First-principles data

AgYTeSe [P21] by r2SCAN+rVV10 -> vibrational free energy F_vib at T = 50 K 19 meV per atom, vibrational free energy F_vib at T = 100 K 12 meV per atom, vibrational free energy F_vib at T = 200 K -17 meV per atom, vibrational free energy F_vib at T = 298 K -57 meV per atom, vibrational free energy F_vib at T = 600 K -226 meV per atom, vibrational free energy F_vib at T = 1000 K -509 meV per atom
amorphous Si68Ca32 oxynitride with 23% N by r2SCAN+rVV10 (remark: a learned potential made the glass) -> density d 2.74 g/cm³
GaNi2Hf3 [P4/mmm] by PET-OMat-S (machine-learned potential) -> incompressibility 127 GPa
MnZn2SbO6 [P1] by r2SCAN+U -> n(Sb 5p) per atom summed over filled states 1.1, VBM-referenced center of mass of the occupied Sb 5p partial DOS -5.39 eV, n(O 2p) per atom summed over filled states 5.2, VBM-referenced center of mass of the occupied O 2p partial DOS -3.17 eV
amorphous tantalum bismuth oxide (Bi/(Ta+Bi) = 0.14) by r2SCAN+rVV10 (remark: a learned potential made the glass) -> volumetric mass density 7.813 g/cm³, tensile modulus 86.762 GPa, average cation coordination number 5.706, mean nearest-neighbour bond distance 2.015 Å, ΔE_form -2.874 eV/atom
SbTeSe [C2/m], electrons by HSE06 + spin-orbit coupling -> peak thermoelectric power factor per relaxation time at 300 K 13 ×10¹⁰ W/(m K² s), peak thermoelectric power factor per relaxation time at 600 K 35 ×10¹⁰ W/(m K² s), peak thermoelectric power factor per relaxation time at 900 K 60 ×10¹⁰ W/(m K² s)
Hg5S4Te [I-4m2] by SevenNet-0 (machine-learned potential) -> formation energy per atom -0.13 eV/atom
SmNdTe3 [Pnma], (301)-oriented surface by r2SCAN+rVV10 -> surface energy γ 0.71 J m-2
C2H6N6O2 [Cc] by r2SCAN+rVV10 -> effective mass of holes at 2° to the bc-plane normal 2.8 m0, hole effective mass at 2 degrees from the crystallographic c direction 7.6 m0
amorphous Si77Mg23 oxide by r2SCAN+rVV10 (remark: a learned potential made the glass; this method failed its lab check; its conductivities tend to be low) -> κAF at 600 K 1.05 W/m·K
PtIrNiMn [Pmmm] by HSE (remark: doubtful) -> cell volume per atom 14.0 Å³ per atom
silicon monoselenide (SiSe) [Cmc21] by HSE -> calculated Eg (direct) 1.14 eV, calculated electronic band gap Eg with SOC included 1.01 eV
K0.5Ag0.5Nb0.5Sb0.5O3/potassium niobate heterostructure, (001) orientation, at the in-plane lattice constant of KNbO3 by a dielectric-dependent hybrid + spin-orbit coupling (remark: this method failed a lab check: barrier for electrons) -> CBM of KNbO3 relative to K0.5Ag0.5Nb0.5Sb0.5O3 -1.127 eV
zirconium tritelluride (001)/indium monoselenide (0001) (P63/mmc) interface by r2SCAN+rVV10 -> shortest nearest-neighbor distance across the interface 3.69 Å, potential step due to the interface dipole -0.04 eV
zinc telluride (ZnTe), substitutional O impurity at the Te site by r2SCAN+rVV10 with HSE06 band edges -> acceptor ionization energy (0/-) 1.62 eV, (0/-) thermodynamic transition level below the conduction band edge 0.70 eV, (-/2-) thermodynamic transition level above the valence band edge 2.03 eV, (-/2-) thermodynamic transition level below the conduction band edge 0.29 eV
MgRu2O5 [P21/c] by r²SCAN -> magnetic moment per atom 0.00 μB per atom
ZnRh2Hf [P4/mmm] by LDA -> cell volume per atom 14.4 Å³ per atom
9R elemental sodium [R-3m] by r²SCAN -> rigidity modulus 2.8 GPa, tensile modulus 7.4 GPa, Poisson's ratio 0.34, ρ_calc 1.01 g/cm³, bulk modulus 7.7 GPa, universal anisotropy index A^U 1.6 [measured: Na (Im-3m): shear modulus = 2.53 GPa, density = 0.972 g/cm³ (specific gravity, water at 0 C = 1), bulk modulus = 6.3 GPa (299 K, direct isothermal compression); Na (bcc, Im-3m): Young's modulus = 6.8 GPa, Poisson's ratio = 0.315 (90 K)]
τ-boride Sn2Ni21B6 by r²SCAN -> NN Ni–B separation 2.07 Å, dNN(Ni–Ni) 2.41 Å, NN Ni–Sn separation 2.46 Å
TiCrLaCaO6 [Pc] by r2SCAN + spin-orbit coupling -> m_orb(Cr) for M ∥ b -0.025 Bohr magnetons
InRu6Ta5 [P2/m] by r²SCAN -> NN Ta–Ru separation 2.69 Å, NN Ru–In separation 2.76 Å
KSrB3H12 [Pna21] by r²SCAN -> ε(0) 6.8
WV8 [I4/mmm], (101)-oriented surface, 5.7 Å thick film by r²SCAN -> density of states N(E) averaged over approximately EF ± 0.2 eV 1.334 states/eV per atom
Ga2O3, Ti migration by the interstitial mechanism, β-phase, charge +2 by RPA+ on r2SCAN's orbitals (remark: In r2SCAN a form with the displaced host atom further from the guest, or the host further rearranged, lies up to 0.2 eV below the lowest compact form; In r2SCAN, at the highest saddle, a mostly filled level lies 0.21 eV above the host's conduction edge, so with that method's gap the defect may not hold this charge there; The program warned of excitonic_instability at the lowest form or on the highest hop, so an electronic state may not be the lowest; At the highest saddle the closed shell isn't the lowest electronic state; r2SCAN's gap at that k-point is only 0.15 eV in one structure, and the RPA is unsure at small gaps; r2SCAN's own value at that k-point differs by 0.39 eV from that with the cell's usual sampling, so the defect's levels disperse or its state differs; this method missed its lab check) -> [0 0 1] migration barrier 1.38 eV
BiAu2Ca [Fm-3m] by r²SCAN -> n(Au 5d) per atom summed over filled states 9.8, Au 5d-band center vs. EF (occupied states) -4.48 eV, n(Bi 6s) per atom summed over filled states 1.9, Bi 6s-band center vs. EF (occupied states) -11.24 eV, n(Bi 6p) per atom summed over filled states 3.8, Bi 6p-band center vs. EF (occupied states) -3.37 eV
NbTi2Si2 [P4/mbm] by r²SCAN -> calculated E_gap 0.00 eV
Sr2MgMoO6 [I4/m], Mg on Mo's site, in the growth that favours it most by r2SCAN with HSE06 band edges -> defect formation energy at mid-gap 4.49 eV
Ba2ZrO4(001)/sodium fluoride (100) interface by r2SCAN+rVV10 -> work of separation 0.410 J m-2, shortest nearest-neighbor distance across the interface 2.43 Å, potential step due to the interface dipole -0.0363 eV
amorphous Zr43Ta34Hf23 oxide by r2SCAN+rVV10 (remark: a learned potential made the glass) -> density d 7.18 g/cm³
V3Ni2 [I4/mmm], +1% uniaxial strain along [001] by GGA-PBEsol -> frequency of the lowest Γ-point optical mode (negative values denote imaginary frequencies) 116.0 1/cm
BaSrBiO4 [I4mm] by r²SCAN -> intensity reflection coefficient at 450 nm 15 %, intensity reflection coefficient at 550 nm 9 %, intensity reflection coefficient at 633 nm 6 %, intensity reflection coefficient at 650 nm 6 %
thallium hexachloroplatinate (111)/mercuric fluoride (111) interface by r2SCAN+rVV10 -> work of separation 0.47 J m-2, shortest nearest-neighbor distance across the interface 2.48 Å, potential step due to the interface dipole -0.69 eV